Simulation summary

At the PBEsol level, Ba₂SnOS₃ in #71 shows a unit cell volume of 331.2 Å³ and a number of atoms in the cell of 14.
At the HSE06 level, KSrBi in P4/nmm shows a unit cell volume (6 atoms) of 277.7 Å³.
According to mBEEF, MgRhSb in #216 has a unit cell volume of 233.7 Å³ and a number of formula units Z of 4.
At the r2SCAN level, CaPtF₆ in #12 shows a unit cell volume (16 atoms) of 261.0 Å³.
At the PET-OMAD-S (machine-learned potential) level, SnGe in #186 shows a unit cell volume of 114.0 Å³ and a number of atoms in the cell of 4.
According to SevenNet-l3i5 (machine-learned potential), BaSrTi2O6 in Cm has a unit cell volume of 258.7 Å³ and a number of atoms in the cell of 20.
According to PBEsol, Sc₃Pd₂Ni in #123 has a unit cell volume (Z = 1) of 100.2 Å³.
According to LDA, Ge₅C₇ in #8 has a unit cell volume (24 atoms) of 255.5 Å³ and a volume per atom of 10.64 Å³.
According to PET-MAD-S 1.6 (machine-learned potential), Mo₃Ir in #223 has a unit cell volume (8 atoms) of 122.3 Å³.
According to LDA, Al4C2Ge in R3m has a unit cell volume (hexagonal axes, 21 atoms) of 289.2 Å³ and a volume per atom of 13.77 Å³.
At the TPSS level, β-TiPt shows a unit cell volume (2 atoms) of 31.50 Å³ and a volume per atom of 15.75 Å³.
According to PBEsol, Sr₂AgAu₄Sb₃ in #115 has a unit cell volume (10 atoms) of 241.4 Å³.
According to r2SCAN, La₈PdGe₅ in #82 has a unit cell volume of 819.8 Å³ and a number of atoms in the cell of 28.
At the LDA level, Cu₃Sn in #221 shows a unit cell volume of 53.95 Å³, a number of atoms in the cell of 4 and a volume per atom of 13.49 Å³.
According to r2SCAN, Sr5Sn2O9 in P42/mnm has a unit cell volume (Z = 4) of 988.2 Å³.
At the PET-OMat-S (machine-learned potential) level, In₂AlSb₃ in #164 shows a unit cell volume (Z = 1) of 164.3 Å³.